Calculated properties

| Compound | Method | Remark | Result | measured |
|---|---|---|---|---|
| F-43m CdSe(110) on F-43m ZnTe(110) | HSE06 hybrid DFT | - | valence-band edge of CdSe above that of ZnTe -0.89 eV | the interface of ZnTe with CdSe: valence band offset = 0.64 eV (ZnTe's edge is the higher, film) |
| rhombohedral CuAlO2(01-12) with a K2Se3(110) overlayer | r²SCAN+rVV10 with HSE06 band edges | - | valence-band edge of K2Se3 above that of CuAlO2 0.396 eV; conduction-band edge of K2Se3 above that of CuAlO2 -1.62 eV | - |
| AlInP2(112) [zincblende (110)] with an InGaP2(100) [zincblende (110)] overlayer, fit 4 | r²SCAN+rVV10 | not checked against measurements | valence-band edge of InGaP2 above that of AlInP2 0.27 eV; conduction-band edge of InGaP2 above that of AlInP2 -0.15 eV | - |
| HfSe3(001) with a BaO(100) overlayer | r²SCAN+rVV10 with HSE06 band edges | - | valence-band edge of BaO above that of HfSe3 0.155 eV; conduction-band edge of BaO above that of HfSe3 2.56 eV | - |
| NaI(100) with a WO3(001) overlayer | r²SCAN+rVV10 with HSE06 band edges | - | valence-band edge of WO3 above that of NaI -2.22 eV; conduction-band edge of WO3 above that of NaI -5.03 eV | - |
| BP(110) with a MgAl2O4(110) overlayer | r²SCAN+rVV10 with HSE06 band edges | - | valence-band edge of MgAl2O4 above that of BP -3.37 eV; conduction-band edge of MgAl2O4 above that of BP 1.95 eV | - |
| ScPO4(110) with a MgO(100) overlayer | r²SCAN+rVV10 with HSE06 band edges | - | valence-band edge of MgO above that of ScPO4 1.73 eV; conduction-band edge of MgO above that of ScPO4 1.72 eV | - |
| LaVO4(010) with a rhombohedral BaTiO3(11-20) overlayer | r²SCAN+rVV10 with HSE06 band edges | - | valence-band edge of BaTiO3 above that of LaVO4 0.96 eV; conduction-band edge of BaTiO3 above that of LaVO4 -0.50 eV | - |
| Fddd Sc2S3(001) on I-42d CuBSe2(101) | r²SCAN+rVV10 with HSE06 band edges | - | valence-band edge of Sc2S3 above that of CuBSe2 -0.98 eV; conduction-band edge of Sc2S3 above that of CuBSe2 -1.39 eV | - |
| La2O2Te(103) with a Gd3Ga5O12(110) overlayer | r²SCAN+rVV10 with HSE06 band edges | 4f levels left out | valence-band edge of Gd3Ga5O12 above that of La2O2Te -2.78 eV; conduction-band edge of Gd3Ga5O12 above that of La2O2Te -0.20 eV | - |
| MgPdF6(0001) with a hexagonal MoTe2(0001) overlayer | r²SCAN+rVV10 with HSE06 band edges | - | valence-band edge of MoTe2 above that of MgPdF6 3.19 eV; conduction-band edge of MoTe2 above that of MgPdF6 0.16 eV | - |
| Ba2ZnSb2(010) with a tetragonal ZrO2(001) overlayer | r²SCAN+rVV10 with HSE06 band edges | - | valence-band edge of ZrO2 above that of Ba2ZnSb2 -4.41 eV; conduction-band edge of ZrO2 above that of Ba2ZnSb2 0.67 eV | - |